Calculated properties

compound  space group  theory  net magnetic moment [μB per formula unit]
Mn2SeTe  P2/m  PBEsol+U  0.00